At the DFT-PBE level, BiAlO₃ (R-3c, #167) shows a unit cell volume (hexagonal axes, Z = 6) of 335.9 Å³.
At the DFT-r2SCAN level, RuRh₃Al₄ (Im-3m, #229) shows a volume of the unit cell (Z = 2) of 210.7 Å³.
According to DFT-PBEsol, CuInSe2 (C2/m) has a cell volume V of 646.9 Å³, a number of atoms in the cell of 32 and a volume per atom of 20.21 Å³.
At the DFT-PBEsol level, LiZnIn (P-6m2, #187) shows a volume of the conventional unit cell of 55.50 Å³, a number of formula units Z of 1 and a volume per atom of 18.50 Å³.
At the DFT (LDA) level, Ag₂HgSiTeSe₃ (Pmn2₁, #31) shows a cell volume V (16 atoms) of 410.6 Å³ and a volume per atom of 25.66 Å³.
According to vdW-DF-C09, Pb₄Zr₃O₁₀ (I4/mmm, #139) has a unit cell volume (Z = 2) of 503.0 Å³ and a volume per atom of 14.79 Å³.
According to DFT-r2SCAN, KSmP₂S₆ (P2₁, #4) has a unit cell volume of 488.8 Å³ and a number of formula units Z of 2.
At the TPSS level, RbAlSe₂ (C2/c, #15) shows a volume of the unit cell (Z = 4) of 540.7 Å³.